First-principles data

Crystal, Symmetry, Theory, M_tot (noncollinear) [μB per formula unit]
Ba3SrZn2Ir2O12, Pn-3m, "r2SCAN, by a search for non-collinear orders", 0.00